Al3GaNPAs2 (space group Cm) / PET-MAD-S 1.6 (machine-learned potential) / cell volume V (Z = 2): 296.0 Å³ / volume per atom: 18.50 Å³
BeGaReO6 (space group P2_1) / r2SCAN+rVV10 / unit cell volume (18 atoms): 231.5 Å³
Cu2Ag (space group Fd-3m) / r2SCAN / unit cell volume (Z = 8): 325.1 Å³
SrPbRu2O6 (space group Imm2) / MACE-MPA-0 (machine-learned potential) / cell volume V (Z = 2): 254.2 Å³ / volume per atom: 12.71 Å³
Pd3CuGa2 (space group P4/mmm) / PBEsol / volume of the unit cell: 82.86 Å³ / number of formula units Z: 1
La3SbAs2 (space group Immm) / r2SCAN / unit cell volume (12 atoms): 379.5 Å³ / volume per atom: 31.63 Å³
magnesium titanium trioxide (MgTiO3) (space group C2/m) / rigid-ion Morse (force field) (remark: doubtful: it relaxed to a cell whose proportions differ from the given one's by over 8%) / volume of the conventional unit cell (Z = 4): 231.0 Å³ / volume per atom: 11.55 Å³
Bi7Ni4AsO24 (space group P2/c) / HSE06 / volume of the conventional unit cell: 866.2 Å³ / number of formula units Z: 2
Mg3CuB4 (space group P-6m2) / r2SCAN / conventional cell volume: 90.56 Å³ / number of atoms in the cell: 8 / volume per atom: 11.32 Å³
Cd3SSe2 (space group P3m1) / Stillinger-Weber (force field) / cell volume (Z = 1): 160.2 Å³ / volume per atom: 26.71 Å³
elemental iron (Fe) (space group Fm-3m) / MEAM (force field) / unit cell volume: 47.09 Å³ / number of atoms in the cell: 4
TiMoN2 (space group Pmmn) / r2SCAN / unit-cell volume: 77.28 Å³ / number of atoms in the cell: 8
K2PtCl6-type potassium hexahydridosilicate / r2SCAN / unit cell volume: 466.6 Å³ / number of atoms in the cell: 36
HfBeSn (space group P-6m2) / optB86b-vdW / volume of the conventional unit cell (Z = 1): 52.08 Å³
Sr2MgZnSi2 (space group Pmc21) / r2SCAN / volume of the unit cell: 299.4 Å³ / number of atoms in the cell: 12
Ti3MnFe2 (space group P4/mmm) / TM / cell volume V: 76.20 Å³ / number of formula units Z: 1 / volume per atom: 12.70 Å³
anatase-type zirconium(IV) oxide / LDA / cell volume V: 167.6 Å³ / number of atoms in the cell: 12 / volume per atom: 13.96 Å³
La2NiGeO6 (space group R-3) / r2SCAN+U / unit-cell volume (hexagonal axes, 30 atoms): 352.8 Å³
Na3Ag3W2O6F6 (space group R-3) / r2SCAN+rVV10 / unit cell volume (hexagonal axes): 790.8 Å³ / number of formula units Z: 3 / volume per atom: 13.18 Å³
Na6ZnSn2 (space group C2/m) / PBE / unit cell volume: 515.5 Å³ / number of atoms in the cell: 18
HfTaTi2N4 (space group Pmm2) / optB86b-vdW / unit cell volume (Z = 1): 82.54 Å³ / volume per atom: 10.32 Å³
hexagonal Mg2Ni / MACE-MPA-0 (machine-learned potential) / volume of the conventional unit cell: 311.7 Å³ / number of atoms in the cell: 18 / volume per atom: 17.32 Å³
TaNbO5 (space group P-1) / PBE / unit-cell volume (Z = 2): 174.0 Å³
NbP (space group I41md) / PET-OMAD-S (machine-learned potential) / conventional cell volume (Z = 4): 124.6 Å³